First-principles data

[r2SCAN meta-GGA] Mg4Rh3Ag (R-3m): lightness (L*) = 81, CIE a* = 0.00, b* = 5, CIELAB chroma C* = 5
[r2SCAN meta-GGA] La5MgIn4 (P4/mmm): elastic stiffness constant C11 = 57.9 GPa, elastic stiffness constant C12 = 39.0 GPa, elastic stiffness constant C13 = 41.3 GPa, elastic stiffness constant C33 = 57.5 GPa, elastic stiffness constant C44 = 38.6 GPa, elastic stiffness constant C66 = 35.9 GPa